Calculated properties

compound  symmetry  case  functional  electron band mass [m₀]
wurtzite AlP  P63mc  -  AM05  0.32
lead hafnate  R3c, rhombohedral  -  r2SCAN  0.39
Na$_2$MnI$_2$Br$_2$  Cmmm, orthorhombic  -  r²SCAN+U  1.70
wurtzite aluminum nitride  -  +3% axial strain in the [1$\bar{1}$00] direction  PBEsol  0.29
BaPbS$_2$  R$\bar{3}$m, rhombohedral  -  r²SCAN+rVV10  0.34
smithsonite (zinc carbonate)  R$\bar{3}$c, rhombohedral  -  PBEsol  0.67
Cd$_2$HgSe$_3$  I$\bar{4}$m2, tetragonal  -  mBJ  0.13
ScCuS$_2$  P3m1, trigonal  +1.6% strain along [0001], no Poisson relaxation  PBEsol  0.67